Calculations on ReSi/Si(001), with interfacial Zr with r²SCAN with HSE06 band edges (remark: this method failed its lab check) yield an electron barrier height of 0.68 eV and a hole barrier height of 0.44 eV. Calculations on the K$_{i}$ defect in a-Al$_{2}$O$_{3}$ with HSE06 hybrid DFT (remark: this method failed its lab check; a learned potential made the glass; the carrier often lies away from the defect) yield a std. dev. of the +1/0 charge transition level (above VBM, over sites) of 0.18 eV. Calculations on intermetallic Pt$_{3}$Ni$_{4}$ (space group R3) with EAM (force field) yield a bulk modulus of 206 GPa. Calculations on ZrAsS (space group Immm) with r2SCAN meta-GGA yield an unscreened Drude plasma energy of 1.75 eV, a minimum unscreened ħω_p over polarizations of 0.90 eV, a lowest plasmon excitation energy of 20.23 eV, a solar absorptance at zero transmittance of 56 %, a luminous transmittance of a 10 nm thick film of 27 % and a width of the hyperbolic frequency range of 0.20 eV. Calculations on intermetallic Ba$_{2}$SrLa$_{3}$Ca$_{6}$ (space group I4mm) (+3% (110) biaxial strain) with r2SCAN meta-GGA yield a lowest zone-center optical phonon frequency (negative if imaginary) of 40.73 cm^-1. With r2SCAN meta-GGA, we obtain for V4NiAuC2 (space group P-6m2) a CIELAB lightness of 83, a CIE a* of -1, a colour coordinate b* of 4 and a chroma C* of 4. Calculations on the manganese copper germanide Mn$_{2}$CuGe (space group P4/mmm) with r2SCAN meta-GGA yield a lowest zone-center optical phonon frequency (negative if imaginary) of 153.8 cm^-1. Calculations on intermetallic La$_{2}$InAl$_{5}$ (space group Amm2) with r2SCAN meta-GGA yield a CIELAB lightness of 84, a CIE a* of 0.00, a colour coordinate b* of 3 and a chroma C* of 3. With r²SCAN with HSE06 band edges, we obtain for the Hf$_{La}$ defect in rhombohedral lanthanum oxide fluoride (in the growth regime where the defect forms most readily) a defect formation energy with E$_{F}$ halfway between the VBM and CBM of -0.39 eV. With r2SCAN meta-GGA, we obtain for the barium strontium iridium oxide Ba$_{2}$SrIr$_{3}$O$_{12}$ (space group Cm) an electric field gradient V$_{zz}$ at Sr of -2.71 ×10²¹ V/m², a quadrupole asymmetry parameter for strontium of 0.26, a magnitude of C$_{Q}$(Sr) of 20.0 MHz and a position of the highest-frequency peak in the strontium NQR spectrum of 3.31 MHz. With r²SCAN with HSE06 band edges, we obtain for the v$_{N}$ defect in zinc vanadium nitride Zn$_{2}$VN$_{3}$ (space group Cmc2$_{1}$) (8b position, fractional coordinates 0.15, 0.18, 0.39) a ZPL of the conduction-band-to-defect transition (initial charge state +2) of 1.55 eV, a relaxation energy for electron capture in charge state +2 of 0.72 eV, an avg. phonon energy (e⁻ capture at q = +2) of 30 meV, a lower limit of the Huang-Rhys parameter for electron capture at q = +2 of 24.0, a classical barrier for nonradiative electron capture in the +2 charge state of 0.24 eV and a peak emission energy E$_{em}$ for electron capture at charge +2 (if radiative) of 0.83 eV. Calculations on a (331)-oriented intermetallic TiCo$_{2}$Be surface (space group Fm-3m) (treated as non-magnetic) with r2SCAN meta-GGA yield a surface energy γ of 3.15 J/m2. With r²SCAN + spin-orbit coupling, we obtain for Sr$_{2}$SnTe$_{2}$S$_{2}$ (space group P2$_{1}$/m) (remark: The undoped crystal's own electrons and holes change the coefficient by 10 μV/K or more up to 10¹⁸ per cm³ at 600 K and up to 10¹⁹ at 900 K, and the second set's often at heavier doping and lower temperature too. Those values, of which some even have their sign reversed, hang on the gap, and on giving electrons and holes the same relaxation time. r2SCAN usually makes a gap too narrow. HSE06 gives these bands a gap of 0.87 eV) a thermoelectric power of the undoped crystal along its lowest-resistivity direction at 300 K of -820 μV K⁻¹, a thermoelectric power of the undoped crystal along its lowest-resistivity direction at 600 K of -517 μV K⁻¹, a thermoelectric power of the undoped crystal along its lowest-resistivity direction at 900 K of -415 μV K⁻¹, a Seebeck coeff. (intrinsic, 2nd most conductive direction, 300 K) of 694 μV K⁻¹, a Seebeck coeff. (intrinsic, 2nd most conductive direction, 600 K) of 384 μV K⁻¹ and a Seebeck coeff. (intrinsic, 2nd most conductive direction, 900 K) of 281 μV K⁻¹. Calculations on the 197Au Mössbauer spectrum of intermetallic Y$_{12}$Ni$_{6}$Au (space group Im-3) with r2SCAN meta-GGA yield a QS(Au) of 0.00 mm/s. With HSE06 + spin-orbit coupling, we obtain for the Ge/Hg$_{0.125}$Zn$_{0.875}$S$_{0.0625}$Se$_{0.9375}$ heterojunction on a (110) Ge substrate (remark: this method failed a lab check: barrier for electrons) a conduction band offset (Hg$_{0.125}$Zn$_{0.875}$S$_{0.0625}$Se$_{0.9375}$ relative to Ge) of -0.127 eV. Calculations on La2BiSb4 (space group P-4m2) with r²SCAN+rVV10 yield an orbital-resolved DOS at E$_{F}$ for La 5d (eV⁻¹ per La atom) of 0.45, an orbital-resolved DOS at E$_{F}$ for La 4f (eV⁻¹ per La atom) of 0.069, an orbital-resolved DOS at E$_{F}$ for Bi 6s (eV⁻¹ per Bi atom) of 0.016, an orbital-resolved DOS at E$_{F}$ for Bi 6p (eV⁻¹ per Bi atom) of 0.58, an orbital-resolved DOS at E$_{F}$ for Sb 5s (eV⁻¹ per Sb atom) of 0.020 and an orbital-resolved DOS at E$_{F}$ for Sb 5p (eV⁻¹ per Sb atom) of 0.22.